DFT results

[linear response in r2SCAN] Au2Ra3 [P4/mbm]: r2SCAN electron-phonon coupling strength = 0.22
[DFT-r2SCAN] Cu3YO6 [C2/m]: ΔEf = -1.35 eV atom⁻¹
[DFT-r2SCAN] TiZnNa2O4 [C2]: magnetic moment per atom = 0.00 μB/atom
[DFT-PBEsol] CaCN2 [R-3m]: electron effective mass m* = 0.60 m₀
[DFT-PBE] LiNbO3-type OsLiO3 (11-20) surface, film thickness 5.0 Å: computed Eg = 0.00 eV
[DFT-r2SCAN] Ti4MoSi3 [I4/mcm]: magnetic moment per atom = 0.00 μB/atom
[DFT-PBE] Cs2ZrCl6 [Fm-3m]: magnetic moment per atom = 0.00 μB/atom
[PET-OMAD-S (machine-learned potential)] Al5WTi2 [P4/mmm]: softest optical mode frequency at q = 0 (negative if unstable) = 124.4 cm^-1